Formula  Symmetry  Functional  Remark  Result
Cs2KAc3Te6  #12  r²SCAN  -  unit-cell volume (24 atoms) 1089 Å³
Nb3Ru8Al  R3m  SevenNet-0 (machine-learned potential)  -  unit-cell volume (hexagonal axes, 36 atoms) 558.1 Å³
ZrGa2  #63  r²SCAN  -  unit-cell volume (Z = 8) 438.0 Å³; volume per atom 18.25 Å³
Ba3Bi2  P-3m1  r²SCAN  -  unit-cell volume (Z = 1) 236.7 Å³
BaSrAg2AsSb  Imm2  r²SCAN  -  unit-cell volume (24 atoms) 681.9 Å³
LiOH  #129  DFT-LDA  -  unit-cell volume (Z = 2) 49.03 Å³
TaRuCN  #156  BLYP  doubtful: this method may have relaxed the cell to another structure than the given one  unit-cell volume (Z = 1) 52.29 Å³; volume per atom 13.07 Å³
YScGaN3  #156  GGA-PBE  -  unit-cell volume 71.81 Å³; number of atoms in the cell 6
Ti5Fe3  #65  GGA-PBEsol  -  unit-cell volume (Z = 2) 211.5 Å³; volume per atom 13.22 Å³
Cd8Se5STe2  #22  GGA-PBEsol  -  unit-cell volume 1477 Å³; number of atoms in the cell 64
IrAl3  R-3m  PET-OMAD-S (machine-learned potential)  -  unit-cell volume (hexagonal axes) 182.3 Å³; number of atoms in the cell 12; volume per atom 15.19 Å³
GaAl4P5  #44  GGA-PBE  -  unit-cell volume 418.3 Å³; number of formula units Z 2
MnSnF6  #148  r2SCAN+U  -  unit-cell volume (hexagonal axes) 347.0 Å³; number of formula units Z 3; volume per atom 14.46 Å³
Li9Al13Cr6O30  #10  r2SCAN+U  -  unit-cell volume (58 atoms) 520.8 Å³; volume per atom 8.980 Å³
Ti2Ga2SnGe  #99  MACE-MPA-0 (machine-learned potential)  -  unit-cell volume 108.0 Å³; number of atoms in the cell 6
La2Ti4Pd3Rh  #38  r²SCAN  -  unit-cell volume 411.6 Å³; number of atoms in the cell 20
B1 LiCl  -  r²SCAN  -  unit-cell volume (Z = 4) 133.6 Å³
TiAl2  #11  r²SCAN  -  unit-cell volume (Z = 2) 95.81 Å³
Bi3SbSe6  #160  PET-MAD-S 1.6+D3(BJ) (machine-learned potential)  -  unit-cell volume (hexagonal axes) 849.8 Å³; number of atoms in the cell 30
PtPdS4  #10  rev-vdW-DF2  -  unit-cell volume (Z = 1) 105.4 Å³
W4S3Te5  #6  r2SCAN+D3(BJ)  -  unit-cell volume 286.9 Å³; number of atoms in the cell 12
CrNiRh  #44  r²SCAN  -  unit-cell volume (6 atoms) 74.46 Å³; volume per atom 12.41 Å³
GeSSe  #156  PBE+D3(BJ)  -  unit-cell volume (Z = 1) 62.29 Å³; volume per atom 20.76 Å³
MnNiTi2O6  #146  GGA-PBEsol  not the ground state  unit-cell volume (hexagonal axes) 304.7 Å³; number of formula units Z 3; volume per atom 10.16 Å³